{"formula": "elpasolite-type K2LiFeF6", "xc": "harmonic phonons (r2SCAN+U, with PBE+U's Born charges)", "r²SCAN+U mean phonon frequency ⟨ω⟩ [cm^-1]": 247, "maximum phonon frequency (r2SCAN+U) [cm^-1]": 555, "r2SCAN+U ZPE [meV/atom]": 46.0, "phonon heat capacity at 298 K in the harmonic approximation (r2SCAN+U) [J/(mol K)]": 217}
{"formula": "cubic perovskite KNiF3", "measured": "heat capacity 114.2 J/(mol K) (cubic perovskite, 298 K)", "xc": "harmonic phonons (r2SCAN+U, with PBE+U's Born charges)", "r²SCAN+U mean phonon frequency ⟨ω⟩ [cm^-1]": 236, "maximum phonon frequency (r2SCAN+U) [cm^-1]": 542, "r2SCAN+U ZPE [meV/atom]": 43.9, "phonon heat capacity at 298 K in the harmonic approximation (r2SCAN+U) [J/(mol K)]": 110.0}
{"formula": "double perovskite Ba2CoMoO6", "xc": "harmonic phonons (r2SCAN+U, with PBE+U's Born charges)", "r²SCAN+U mean phonon frequency ⟨ω⟩ [cm^-1]": 304, "maximum phonon frequency (r2SCAN+U) [cm^-1]": 773, "r2SCAN+U ZPE [meV/atom]": 56.5, "phonon heat capacity at 298 K in the harmonic approximation (r2SCAN+U) [J/(mol K)]": 203}
{"formula": "CaTi2O4-type MgCr2O4", "measured": "MgCr2O4 (Fd-3m): heat capacity 126.8 J/(mol K) (298 K)", "xc": "harmonic phonons (r2SCAN+U, with PBEsol+U's Born charges)", "r²SCAN+U mean phonon frequency ⟨ω⟩ [cm^-1]": 403, "maximum phonon frequency (r2SCAN+U) [cm^-1]": 719, "r2SCAN+U ZPE [meV/atom]": 74.9, "phonon heat capacity at 298 K in the harmonic approximation (r2SCAN+U) [J/(mol K)]": 126.7}